First-principles data

## Hf2Mo in I4/mmm
DFT-r2SCAN results
plasma energy ħω_p: 4.67 eV
rms Fermi velocity ⟨v_F²⟩^(1/2): 3.90 ×10⁵ m/s
ρ_0 × λ: 9.29 ×10⁻¹⁶ Ω m²
lowest free-carrier plasma energy: 4.15 eV
max. plasma freq.: 4.92 eV
product of bulk resistivity and mean free path (ρ_0λ) along the optimal axis: 8.21 ×10⁻¹⁶ Ω m²

## Mg2AuGa in Fm-3m
DFT-r2SCAN results
plasma energy ħω_p: 9.13 eV
rms Fermi velocity ⟨v_F²⟩^(1/2): 13.5 ×10⁵ m/s
ρ_0 × λ: 8.27 ×10⁻¹⁶ Ω m²

## Ag15AuIn4 in P4/mmm
DFT-r2SCAN results
plasma energy ħω_p: 7.44 eV
rms Fermi velocity ⟨v_F²⟩^(1/2): 11.8 ×10⁵ m/s
ρ_0 × λ: 10.9 ×10⁻¹⁶ Ω m²
lowest free-carrier plasma energy: 7.03 eV
max. plasma freq.: 7.64 eV
product of bulk resistivity and mean free path (ρ_0λ) along the optimal axis: 10.2 ×10⁻¹⁶ Ω m²

## La8RhAu5 in I-4
DFT-r2SCAN results
plasma energy ħω_p: 1.66 eV
rms Fermi velocity ⟨v_F²⟩^(1/2): 1.57 ×10⁵ m/s
ρ_0 × λ: 30.3 ×10⁻¹⁶ Ω m²
lowest free-carrier plasma energy: 1.56 eV
max. plasma freq.: 1.71 eV
product of bulk resistivity and mean free path (ρ_0λ) along the optimal axis: 29.2 ×10⁻¹⁶ Ω m²

## Hf2RhGe2 in C2/m
DFT-r2SCAN results
plasma energy ħω_p: 3.00 eV
rms Fermi velocity ⟨v_F²⟩^(1/2): 4.14 ×10⁵ m/s
ρ_0 × λ: 23.8 ×10⁻¹⁶ Ω m²
lowest free-carrier plasma energy: 2.61 eV
max. plasma freq.: 3.55 eV
product of bulk resistivity and mean free path (ρ_0λ) along the optimal axis: 17.8 ×10⁻¹⁶ Ω m²

## Ca2InSn2 in P4/mbm
DFT-r2SCAN results
plasma energy ħω_p: 3.88 eV
rms Fermi velocity ⟨v_F²⟩^(1/2): 6.09 ×10⁵ m/s
ρ_0 × λ: 21.8 ×10⁻¹⁶ Ω m²
lowest free-carrier plasma energy: 3.06 eV
max. plasma freq.: 4.23 eV
product of bulk resistivity and mean free path (ρ_0λ) along the optimal axis: 20.2 ×10⁻¹⁶ Ω m²

## Ca2Ag12Al5 in R-3m
DFT-r2SCAN results
plasma energy ħω_p: 4.06 eV
rms Fermi velocity ⟨v_F²⟩^(1/2): 7.08 ×10⁵ m/s
ρ_0 × λ: 22.5 ×10⁻¹⁶ Ω m²
lowest free-carrier plasma energy: 3.93 eV
max. plasma freq.: 4.31 eV
product of bulk resistivity and mean free path (ρ_0λ) along the optimal axis: 21.0 ×10⁻¹⁶ Ω m²

## YV2Ge2 in I4/mmm
DFT-r2SCAN results
plasma energy ħω_p: 2.90 eV
rms Fermi velocity ⟨v_F²⟩^(1/2): 3.68 ×10⁵ m/s
ρ_0 × λ: 22.7 ×10⁻¹⁶ Ω m²
lowest free-carrier plasma energy: 1.33 eV
max. plasma freq.: 3.43 eV
product of bulk resistivity and mean free path (ρ_0λ) along the optimal axis: 16.8 ×10⁻¹⁶ Ω m²

## Y4AgZn3 in R-3m
DFT-r2SCAN results
plasma energy ħω_p: 3.46 eV
rms Fermi velocity ⟨v_F²⟩^(1/2): 3.80 ×10⁵ m/s
ρ_0 × λ: 16.8 ×10⁻¹⁶ Ω m²
lowest free-carrier plasma energy: 3.35 eV
max. plasma freq.: 3.51 eV
product of bulk resistivity and mean free path (ρ_0λ) along the optimal axis: 16.1 ×10⁻¹⁶ Ω m²

## anti-ThCr2Si2-type Er2BiO2 in I4/mmm
DFT-r2SCAN results
plasma energy ħω_p: 4.94 eV
rms Fermi velocity ⟨v_F²⟩^(1/2): 12.8 ×10⁵ m/s
ρ_0 × λ: 25.7 ×10⁻¹⁶ Ω m²
lowest free-carrier plasma energy: 0.28 eV
max. plasma freq.: 6.05 eV
product of bulk resistivity and mean free path (ρ_0λ) along the optimal axis: 17.2 ×10⁻¹⁶ Ω m²

## MgZr3Ni8 in R3m
DFT-r2SCAN results
plasma energy ħω_p: 1.99 eV
rms Fermi velocity ⟨v_F²⟩^(1/2): 1.79 ×10⁵ m/s
ρ_0 × λ: 25.9 ×10⁻¹⁶ Ω m²
lowest free-carrier plasma energy: 1.74 eV
max. plasma freq.: 2.11 eV
product of bulk resistivity and mean free path (ρ_0λ) along the optimal axis: 23.8 ×10⁻¹⁶ Ω m²

## TiPd4Al in C2/m
DFT-r2SCAN results
plasma energy ħω_p: 4.32 eV
rms Fermi velocity ⟨v_F²⟩^(1/2): 4.71 ×10⁵ m/s
ρ_0 × λ: 13.4 ×10⁻¹⁶ Ω m²
lowest free-carrier plasma energy: 3.76 eV
max. plasma freq.: 5.04 eV
product of bulk resistivity and mean free path (ρ_0λ) along the optimal axis: 10.4 ×10⁻¹⁶ Ω m²

## La2Pt3ZnSi4 in P-4m2
DFT-r2SCAN results
plasma energy ħω_p: 4.65 eV
rms Fermi velocity ⟨v_F²⟩^(1/2): 6.71 ×10⁵ m/s
ρ_0 × λ: 16.0 ×10⁻¹⁶ Ω m²
lowest free-carrier plasma energy: 2.53 eV
max. plasma freq.: 5.40 eV
product of bulk resistivity and mean free path (ρ_0λ) along the optimal axis: 12.1 ×10⁻¹⁶ Ω m²

## La6Pt3Ge in P21/m
DFT-r2SCAN results
plasma energy ħω_p: 1.59 eV
rms Fermi velocity ⟨v_F²⟩^(1/2): 1.76 ×10⁵ m/s
ρ_0 × λ: 37.2 ×10⁻¹⁶ Ω m²
lowest free-carrier plasma energy: 1.29 eV
max. plasma freq.: 1.86 eV
product of bulk resistivity and mean free path (ρ_0λ) along the optimal axis: 28.2 ×10⁻¹⁶ Ω m²

## Pd5Pt2Zn4 in C2/m
DFT-r2SCAN results
plasma energy ħω_p: 4.76 eV
rms Fermi velocity ⟨v_F²⟩^(1/2): 5.89 ×10⁵ m/s
ρ_0 × λ: 13.8 ×10⁻¹⁶ Ω m²
lowest free-carrier plasma energy: 3.88 eV
max. plasma freq.: 5.33 eV
product of bulk resistivity and mean free path (ρ_0λ) along the optimal axis: 11.2 ×10⁻¹⁶ Ω m²

## ScMgCd2 in Fm-3m
DFT-r2SCAN results
plasma energy ħω_p: 5.30 eV
rms Fermi velocity ⟨v_F²⟩^(1/2): 8.10 ×10⁵ m/s
ρ_0 × λ: 14.3 ×10⁻¹⁶ Ω m²

## ScHf2Fe4Ge4 in Immm
DFT-r2SCAN results
plasma energy ħω_p: 1.86 eV
rms Fermi velocity ⟨v_F²⟩^(1/2): 2.20 ×10⁵ m/s
ρ_0 × λ: 33.7 ×10⁻¹⁶ Ω m²
lowest free-carrier plasma energy: 1.82 eV
max. plasma freq.: 1.92 eV
product of bulk resistivity and mean free path (ρ_0λ) along the optimal axis: 33.1 ×10⁻¹⁶ Ω m²

## Pd5Cu5B2 in F-43m
DFT-r2SCAN results
plasma energy ħω_p: 3.08 eV
rms Fermi velocity ⟨v_F²⟩^(1/2): 4.00 ×10⁵ m/s
ρ_0 × λ: 22.9 ×10⁻¹⁶ Ω m²

## VNi14Zn in P4/mmm
DFT-r2SCAN results
plasma energy ħω_p: 3.48 eV
rms Fermi velocity ⟨v_F²⟩^(1/2): 2.26 ×10⁵ m/s
ρ_0 × λ: 12.1 ×10⁻¹⁶ Ω m²
lowest free-carrier plasma energy: 2.93 eV
max. plasma freq.: 3.72 eV
product of bulk resistivity and mean free path (ρ_0λ) along the optimal axis: 11.5 ×10⁻¹⁶ Ω m²

## Ca2Ni6SiP in R-3m
DFT-r2SCAN results
plasma energy ħω_p: 3.17 eV
rms Fermi velocity ⟨v_F²⟩^(1/2): 3.59 ×10⁵ m/s
ρ_0 × λ: 18.7 ×10⁻¹⁶ Ω m²
lowest free-carrier plasma energy: 2.12 eV
max. plasma freq.: 3.58 eV
product of bulk resistivity and mean free path (ρ_0λ) along the optimal axis: 14.8 ×10⁻¹⁶ Ω m²

## Cu3Ag2Ga8 in P2/m
DFT-r2SCAN results
plasma energy ħω_p: 6.45 eV
rms Fermi velocity ⟨v_F²⟩^(1/2): 9.48 ×10⁵ m/s
ρ_0 × λ: 11.8 ×10⁻¹⁶ Ω m²
lowest free-carrier plasma energy: 5.91 eV
max. plasma freq.: 7.12 eV
product of bulk resistivity and mean free path (ρ_0λ) along the optimal axis: 9.74 ×10⁻¹⁶ Ω m²

## Ni15PtAl4 in P4/mmm
DFT-r2SCAN results
plasma energy ħω_p: 3.28 eV
rms Fermi velocity ⟨v_F²⟩^(1/2): 2.42 ×10⁵ m/s
ρ_0 × λ: 14.3 ×10⁻¹⁶ Ω m²
lowest free-carrier plasma energy: 2.56 eV
max. plasma freq.: 3.59 eV
product of bulk resistivity and mean free path (ρ_0λ) along the optimal axis: 12.1 ×10⁻¹⁶ Ω m²

## CrCo2Ni6 in Fmmm
DFT-r2SCAN results
plasma energy ħω_p: 4.60 eV
rms Fermi velocity ⟨v_F²⟩^(1/2): 3.35 ×10⁵ m/s
ρ_0 × λ: 9.42 ×10⁻¹⁶ Ω m²
lowest free-carrier plasma energy: 4.24 eV
max. plasma freq.: 4.94 eV
product of bulk resistivity and mean free path (ρ_0λ) along the optimal axis: 8.05 ×10⁻¹⁶ Ω m²

## Ba2CaIr in Immm
r2SCAN+rVV10 results
plasma energy ħω_p: 2.26 eV
rms Fermi velocity ⟨v_F²⟩^(1/2): 3.99 ×10⁵ m/s
ρ_0 × λ: 40.1 ×10⁻¹⁶ Ω m²
lowest free-carrier plasma energy: 2.10 eV
max. plasma freq.: 2.54 eV
product of bulk resistivity and mean free path (ρ_0λ) along the optimal axis: 33.4 ×10⁻¹⁶ Ω m²